[r²SCAN] orthorhombic HgMnS2 [#33]: volume of the conventional unit cell (16 atoms) = 376.5 Å³, volume per atom = 23.53 Å³
[PET-OMat-S (machine-learned potential)] HfNb2Si2C5 [P3m1]: volume of the conventional unit cell (10 atoms) = 132.2 Å³, volume per atom = 13.22 Å³
[r²SCAN] BaSrSi4 [C2221]: volume of the conventional unit cell = 585.4 Å³, number of formula units Z = 4
[r²SCAN] Li2CdSiSe2STe [Cm]: volume of the conventional unit cell (Z = 2) = 391.5 Å³
[r²SCAN] BaIrIn [C2/m]: volume of the conventional unit cell = 348.4 Å³, number of formula units Z = 4, volume per atom = 29.03 Å³
[r²SCAN+D3(BJ)-ATM] trigonal Na2SnF6 [#162]: volume of the conventional unit cell (Z = 1) = 119.7 Å³
[PET-OMAD-S (machine-learned potential)] cubic PdTe [#225]: volume of the conventional unit cell = 168.0 Å³, number of atoms in the cell = 8
[PET-OMat-S (machine-learned potential)] rock-salt ZnTe [#225]: volume of the conventional unit cell = 193.5 Å³, number of formula units Z = 4, volume per atom = 24.18 Å³
[PET-OMat-S (machine-learned potential)] NiIn3AuAg [I4/mmm]: volume of the conventional unit cell (24 atoms) = 473.3 Å³, volume per atom = 19.72 Å³
[BLYP] cubic MgTaIrZn [#216]: volume of the conventional unit cell (Z = 4) = 259.2 Å³
[r²SCAN+D3(BJ)-ATM] cuprite Cu2O: volume of the conventional unit cell = 75.78 Å³, number of atoms in the cell = 6
[r²SCAN+rVV10] cubic HfIn31Sb32 [#215]: volume of the conventional unit cell = 2222 Å³, number of atoms in the cell = 64